When Hf₂Ti₂As [P3̄m1] is calculated with GGA-PBEsol, the cell volume V is 95.83 Å³ and the number of formula units Z is 1.

When TiW₂Ga [P4/mmm] is calculated with PET-OMat-S (machine-learned potential), the cell volume V is 63.03 Å³ and the number of atoms in the cell is 4.

We ran r2SCAN meta-GGA on La₂ScInO₆ [R3̄] and found that its cell volume V (hexagonal axes) is 410.3 Å³, its number of formula units Z is 3 and its volume per atom is 13.68 Å³.

When CaCuF₄ [I4/mcm] is calculated with CHGNet 0.3.0 (machine-learned potential), the cell volume V (24 atoms) is 315.5 Å³.

When SrO₄Cl₂ [Ccce] is calculated with SevenNet-l3i5+D3(BJ) (machine-learned potential), the cell volume V (Z = 4) is 441.9 Å³.

We ran vdW-DF-cx on WSSe [P-6m2] and found that its cell volume V (Z = 2) is 113.7 Å³.

When δ-NaAsSe₂ is calculated with revTPSS, the cell volume V (Z = 16) is 1711 Å³ and the volume per atom is 26.74 Å³.

When Pb₄Se₃Te [R3̄m] is calculated with PET-MAD-S 1.6 (machine-learned potential), the cell volume V (hexagonal axes) is 743.4 Å³, the number of formula units Z is 3 and the volume per atom is 30.97 Å³.

When Ca₄Bi₂O₉ [P3̄c1] is calculated with HSE06 hybrid DFT, the cell volume V (30 atoms) is 431.7 Å³.

We ran r²SCAN+rVV10 on Ba₄SbTeI₂ [P2/m] and found that its cell volume V (Z = 1) is 347.9 Å³.

When Y₄RuNi [I422] is calculated with MACE-MPA-0 (machine-learned potential), the cell volume V is 288.4 Å³, the number of formula units Z is 2 and the volume per atom is 24.03 Å³.

When NaNbN₂ [I4̄2d] is calculated with r2SCAN meta-GGA, the cell volume V is 249.4 Å³, the number of atoms in the cell is 16 and the volume per atom is 15.59 Å³.

We ran r2SCAN meta-GGA on Rb₂Al₂SeS₃ [Pm] and found that its cell volume V is 260.0 Å³ and its number of formula units Z is 1.

We ran MACE-MPA-0 (machine-learned potential) on tungsten [P6/mmm] and found that its cell volume V is 50.14 Å³ and its number of atoms in the cell is 3.

We ran PET-OMAD-S (machine-learned potential) on Ga₂Al₂As₂PSb [P2] and found that its cell volume V is 188.4 Å³, its number of formula units Z is 1 and its volume per atom is 23.55 Å³.

We ran r2SCAN meta-GGA on FeNi₃ [P6₃/mmc] and found that its cell volume V is 86.64 Å³, its number of atoms in the cell is 8 and its volume per atom is 10.83 Å³.

When chalcopyrite CdSiAs2 [I-42d] is calculated with r2SCAN meta-GGA, the cell volume V is 383.1 Å³ and the number of formula units Z is 4.

When Ga₈Te₃Se₅ [Cm] is calculated with HSE06+D3, the cell volume V is 867.8 Å³ and the number of formula units Z is 2.

When TiIrO₄ [P4̄2₁m] is calculated with GGA-PBEsol, the cell volume V (12 atoms) is 125.8 Å³.

We ran WC on MgPtIn [I4mm] and found that its cell volume V (6 atoms) is 107.8 Å³.

When HfNbWC₃ [P3m1] is calculated with GGA-PBEsol, the cell volume V is 66.44 Å³ and the number of formula units Z is 1.

When CuSe [Fm-3m] is calculated with PET-OMAD-S (machine-learned potential), the cell volume V (Z = 4) is 128.2 Å³.

We ran optB88-vdW on thorium oxysulfide [P4/nmm] and found that its cell volume V (Z = 2) is 107.7 Å³.

When Li₃WO₃F₃ [R3] is calculated with r2SCAN meta-GGA, the cell volume V (hexagonal axes, 30 atoms) is 307.0 Å³.